Simulation summary

* CoMo3 (Immm): EAM (force field) unit cell volume 119.7 Å³, number of formula units Z 2
* CaAl2ZrO6 (R32): PBEsol volume of the conventional unit cell (hexagonal axes) 294.5 Å³, number of formula units Z 3, volume per atom 9.817 Å³